Calculated properties

DFT (r2SCAN) run on RuRh2IrGa4 in R-3m finished: ε_2 at 0.5 eV excluding the intraband (Drude) term = 15, ε_2 at 0.75 eV excluding the intraband (Drude) term = 16, ε_2 at 1 eV excluding the intraband (Drude) term = 17, ε_2 at 1.25 eV excluding the intraband (Drude) term = 19, ε_2 at 1.5 eV excluding the intraband (Drude) term = 17, ε_2 at 2 eV excluding the intraband (Drude) term = 17
DFT (r2SCAN) run on TiPd9Sn2 in P4/mmm finished: ε_2 at 3 eV excluding the intraband (Drude) term = 17, ε_2 at 5 eV excluding the intraband (Drude) term = 5.7
DFT (r2SCAN) run on HfNb2Mo in P4/mmm finished: ε_2 at 3 eV excluding the intraband (Drude) term = 19, ε_2 at 5 eV excluding the intraband (Drude) term = 17
DFT (r2SCAN) run on NbV3Mn4 in Pmmm finished: ε_2 at 0.5 eV excluding the intraband (Drude) term = 52, ε_2 at 0.75 eV excluding the intraband (Drude) term = 34, ε_2 at 1 eV excluding the intraband (Drude) term = 26, ε_2 at 1.25 eV excluding the intraband (Drude) term = 18, ε_2 at 1.5 eV excluding the intraband (Drude) term = 18, ε_2 at 2 eV excluding the intraband (Drude) term = 19
DFT (r2SCAN) run on Sc2MnAg in P4/mmm finished: ε_2 at 0.5 eV excluding the intraband (Drude) term = 39, ε_2 at 0.75 eV excluding the intraband (Drude) term = 18, ε_2 at 1 eV excluding the intraband (Drude) term = 16, ε_2 at 1.25 eV excluding the intraband (Drude) term = 12, ε_2 at 1.5 eV excluding the intraband (Drude) term = 13, ε_2 at 2 eV excluding the intraband (Drude) term = 9.7
DFT (r2SCAN) run on Ca2RhPtSn4 in Amm2 finished: ε_2 at 3 eV excluding the intraband (Drude) term = 13, ε_2 at 5 eV excluding the intraband (Drude) term = 7.4
DFT (r2SCAN) run on AgGa2Al in P3m1 finished: ε_2 at 3 eV excluding the intraband (Drude) term = 10, ε_2 at 5 eV excluding the intraband (Drude) term = 1.8
DFT (r2SCAN) run on Mg2ZnGa in P2_1/m finished: ε_2 at 0.5 eV excluding the intraband (Drude) term = 42, ε_2 at 0.75 eV excluding the intraband (Drude) term = 26, ε_2 at 1 eV excluding the intraband (Drude) term = 16, ε_2 at 1.25 eV excluding the intraband (Drude) term = 16, ε_2 at 1.5 eV excluding the intraband (Drude) term = 25, ε_2 at 2 eV excluding the intraband (Drude) term = 43
DFT (r2SCAN) run on ScMgNiIr in F-43m finished: ε_2 at 0.5 eV excluding the intraband (Drude) term = 170, ε_2 at 0.75 eV excluding the intraband (Drude) term = 65, ε_2 at 1 eV excluding the intraband (Drude) term = 45, ε_2 at 1.25 eV excluding the intraband (Drude) term = 30, ε_2 at 1.5 eV excluding the intraband (Drude) term = 18, ε_2 at 2 eV excluding the intraband (Drude) term = 10
DFT (r2SCAN) run on La10Ge3P3 in P-62m finished: ε_2 at 3 eV excluding the intraband (Drude) term = 12, ε_2 at 5 eV excluding the intraband (Drude) term = 8.3
DFT (r2SCAN) run on YAu4Zn6 in P-6m2 finished: ε_2 at 0.5 eV excluding the intraband (Drude) term = 110, ε_2 at 0.75 eV excluding the intraband (Drude) term = 61, ε_2 at 1 eV excluding the intraband (Drude) term = 52, ε_2 at 1.25 eV excluding the intraband (Drude) term = 39, ε_2 at 1.5 eV excluding the intraband (Drude) term = 25, ε_2 at 2 eV excluding the intraband (Drude) term = 17
DFT (r2SCAN) run on MgPt4Zn8 in I4/mmm finished: ε_2 at 3 eV excluding the intraband (Drude) term = 6.9, ε_2 at 5 eV excluding the intraband (Drude) term = 7.3
DFT (r2SCAN) run on SrZn7Al5 in Imm2 finished: ε_2 at 0.5 eV excluding the intraband (Drude) term = 128, ε_2 at 0.75 eV excluding the intraband (Drude) term = 97, ε_2 at 1 eV excluding the intraband (Drude) term = 72, ε_2 at 1.25 eV excluding the intraband (Drude) term = 59, ε_2 at 1.5 eV excluding the intraband (Drude) term = 50, ε_2 at 2 eV excluding the intraband (Drude) term = 32
r2SCAN+rVV10 run on La6GeSb2S3 in C2/m finished: ε_2 at 3 eV excluding the intraband (Drude) term = 7.8, ε_2 at 5 eV excluding the intraband (Drude) term = 7.1
DFT (r2SCAN) run on Ti3GaC2 in P63/mmc finished: ε_2 at 3 eV excluding the intraband (Drude) term = 15, ε_2 at 5 eV excluding the intraband (Drude) term = 13
DFT (r2SCAN) run on Ti3NiRh2Ga3 in P-62m finished: ε_2 at 3 eV excluding the intraband (Drude) term = 22, ε_2 at 5 eV excluding the intraband (Drude) term = 10
DFT (r2SCAN) run on Na3Cd4F12 in Im-3 finished: ε_2 at 3 eV excluding the intraband (Drude) term = 0.07, ε_2 at 5 eV excluding the intraband (Drude) term = 0.01
DFT (r2SCAN) run on RuSn2 in I4/mcm finished: ε_2 at 3 eV excluding the intraband (Drude) term = 13, ε_2 at 5 eV excluding the intraband (Drude) term = 16
DFT (r2SCAN) run on U2OsC2 in I4/mmm finished: ε_2 at 0.5 eV excluding the intraband (Drude) term = 84, ε_2 at 0.75 eV excluding the intraband (Drude) term = 51, ε_2 at 1 eV excluding the intraband (Drude) term = 37, ε_2 at 1.25 eV excluding the intraband (Drude) term = 36, ε_2 at 1.5 eV excluding the intraband (Drude) term = 33, ε_2 at 2 eV excluding the intraband (Drude) term = 21
DFT (r2SCAN) run on TaV6W5 in Immm finished: ε_2 at 3 eV excluding the intraband (Drude) term = 21, ε_2 at 5 eV excluding the intraband (Drude) term = 24
DFT (r2SCAN) run on Au2PtAl in P4mm finished: ε_2 at 0.5 eV excluding the intraband (Drude) term = 81, ε_2 at 0.75 eV excluding the intraband (Drude) term = 38, ε_2 at 1 eV excluding the intraband (Drude) term = 35, ε_2 at 1.25 eV excluding the intraband (Drude) term = 30, ε_2 at 1.5 eV excluding the intraband (Drude) term = 20, ε_2 at 2 eV excluding the intraband (Drude) term = 9.0
DFT (r2SCAN) run on Ba5In4 in C2/m finished: ε_2 at 0.5 eV excluding the intraband (Drude) term = 29, ε_2 at 0.75 eV excluding the intraband (Drude) term = 24, ε_2 at 1 eV excluding the intraband (Drude) term = 25, ε_2 at 1.25 eV excluding the intraband (Drude) term = 21, ε_2 at 1.5 eV excluding the intraband (Drude) term = 18, ε_2 at 2 eV excluding the intraband (Drude) term = 15
DFT (r2SCAN) run on PdPt8Cu2 in C2/m finished: ε_2 at 0.5 eV excluding the intraband (Drude) term = 221, ε_2 at 0.75 eV excluding the intraband (Drude) term = 127, ε_2 at 1 eV excluding the intraband (Drude) term = 81, ε_2 at 1.25 eV excluding the intraband (Drude) term = 53, ε_2 at 1.5 eV excluding the intraband (Drude) term = 38, ε_2 at 2 eV excluding the intraband (Drude) term = 23
DFT (r2SCAN) run on Ir2SnP in P2_1/c finished: ε_2 at 0.5 eV excluding the intraband (Drude) term = 32, ε_2 at 0.75 eV excluding the intraband (Drude) term = 28, ε_2 at 1 eV excluding the intraband (Drude) term = 28, ε_2 at 1.25 eV excluding the intraband (Drude) term = 28, ε_2 at 1.5 eV excluding the intraband (Drude) term = 25, ε_2 at 2 eV excluding the intraband (Drude) term = 23